When MgBaB₂O₅ (No. 5) ((100) in-plane biaxial strain of +0.5%) is calculated with r2SCAN, the lowest zone-centre optic mode frequency (negative when imaginary) is 109.2 cm^-1.
When NbKS₂ (No. 194) is calculated with HSE06 + spin-orbit coupling, the relaxation-time-normalized electrical conductivity of the undoped crystal parallel to the a axis at 900 K is 0.0041 ×10¹⁸ per Ω m s.